DFT results

crystal, symmetry, functional, result
monoclinic Ba₂ZnPN, "P2₁/m, No. 11", HSE, calculated direct gap Eg^dir 1.50 eV; calculated Eg^SOC 1.43 eV
Pd2SnTe3Se3, Cm, HISS, N(E) within ~0.4 eV of EF 0.347 states/eV per atom
Fe2CuCo2NiGa2, P-4m2, SevenNet-l3i5 (machine-learned potential), lowest optical-branch frequency at the BZ center (negative for an imaginary mode) 124.4 1/cm
tetragonal AgCuPS₄, "I4̄, No. 82", r²SCAN, B0 44 GPa
La2MnTaN5, Cmc21, r²SCAN, average Bader volume per La atom 18.1 Å3; average Bader volume per Mn atom 8.4 Å3; average Bader volume per Ta atom 10.6 Å3; average Bader volume per N atom 13.7 Å3
Heusler Ni2TiGa, Fm-3m, GGA-PBEsol, B0 187 GPa
Rb2Zn(H2P2O7)2·2H2O, P-1, r²SCAN, specific heat at constant volume at 298 K 0.687 J/(g K)
orthorhombic CaNiC₂, "Amm2, No. 38", r²SCAN, "plasma energy 0.46 eV; root mean square (RMS) electron velocity on the Fermi surface 1.18 ×10⁵ m/s; ρλ 295 ×10⁻¹⁶ Ω m²; ωp,min 0.38 eV; maximum Drude plasma frequency 0.53 eV; best-axis ρλ 228 ×10⁻¹⁶ Ω m²"